{"compound": "CdRb2SnTe4", "space_group": "I-42m", "method": "hybrid DFT (HSE06)", "conventional cell volume (Z = 2) [Å³]": 604.5, "volume per atom [Å³]": 37.78}
{"compound": "Cd2HgZnS4", "space_group": "P3m1", "method": "PET-MAD-S 1.6+D3(BJ) (machine-learned potential)", "conventional cell volume [Å³]": 189.2, "number of atoms in the cell": 8}